r2SCAN run on Hg1 O1 Zr3 in Cmcm finished: phonon-limited resistivity at 300 K along the best direction in r2SCAN = 28.90 μΩ cm
r2SCAN run on Ru1 Tc1 Y1 in Ima2 finished: phonon-limited resistivity at 300 K along the best direction in r2SCAN = 45.98 μΩ cm, ratio of the highest to the lowest resistivity by direction in r2SCAN = 1.48, phonon-limited resistivity at 77 K by Ziman's formula in r2SCAN = 10.41 μΩ cm, rise of the phonon-limited resistivity with temperature at 300 K in r2SCAN = 0.350 % per K, Drude lifetime of the electrons at 300 K in r2SCAN = 4.6 fs, plasma energy in r2SCAN = 4.39 eV